Task: estimate the DFT (r2SCAN) result for trigonal BaMnPtO6 (space group P312, #149).
Answer: electron density of states mass 3.7 m_e, effective density of conduction states at 300 K 1.8e+20 per cm³, distance to the next conduction band of its spin 0.00 eV, hole mass 9.5 m_e, hole density of states mass 9.8 m_e and effective density of valence states at 300 K 7.7e+20 per cm³

Task: estimate the r2SCAN+rVV10 result for monoclinic C16H14Cl2Cu2N2O2 (space group P21/c, #14).
Answer: electron density of states mass 20 m_e, effective density of conduction states at 300 K 2.3e+21 per cm³, distance to the next conduction band 0.00 eV, hole mass 8.5 m_e, hole mass within layers 5.7 m_e and hole density of states mass 16 m_e

Task: estimate the r2SCAN+rVV10 result for fluorite-type barium chloride.
Answer: electron density of states mass 2.0 m_e, effective density of conduction states at 300 K 7.3e+19 per cm³, distance to the next conduction band 0.43 eV, hole mass 1.4 m_e, hole density of states mass 5.0 m_e and effective density of valence states at 300 K 2.8e+20 per cm³

Q: What does DFT (r2SCAN) give for trigonal Na2Sn2Ge2O7 (space group P-3, #147)?
A: The electron density of states mass is 0.88 m_e, the effective density of conduction states at 300 K is 2.1e+19 per cm³, the distance to the next conduction band is 2.31 eV, the hole mass is 0.98 m_e, the hole density of states mass is 0.95 m_e and the effective density of valence states at 300 K is 2.3e+19 per cm³.

Task: estimate the r2SCAN+U result for monoclinic MnCrGeF6 (space group Cc, #9).
Answer: electron density of states mass 5.9 m_e, effective density of conduction states at 300 K 3.6e+20 per cm³, distance to the next conduction band of its spin 0.28 eV, hole density of states mass 22 m_e, effective density of valence states at 300 K 2.5e+21 per cm³ and distance to the next valence band of its spin 0.24 eV

Task: estimate the DFT (r2SCAN) result for orthorhombic silver(I) selenide (space group Cmcm, #63).
Answer: electron density of states mass 0.46 m_e, effective density of conduction states at 300 K 7.9e+18 per cm³, distance to the next conduction band 0.22 eV, hole mass 0.51 m_e, hole density of states mass 0.81 m_e and effective density of valence states at 300 K 1.8e+19 per cm³
Experiment gives Ag2Se (P212121) a hole mass of 0.54 m_e.

Task: estimate the r2SCAN+rVV10 result for monoclinic RbCuCl4 (space group P21/c, #14).
Answer: electron density of states mass 9.2 m_e, effective density of conduction states at 300 K 7e+20 per cm³, distance to the next conduction band 0.00 eV, hole mass 7.6 m_e, hole density of states mass 7.1 m_e and effective density of valence states at 300 K 4.8e+20 per cm³

Task: estimate the r2SCAN+U result for trigonal ScWMoO6 (space group P-31c, #163).
Answer: electron density of states mass 5.0 m_e, effective density of conduction states at 300 K 2.8e+20 per cm³, distance to the next conduction band of its spin 0.00 eV, hole mass 7.9 m_e, hole density of states mass 16 m_e and effective density of valence states at 300 K 1.6e+21 per cm³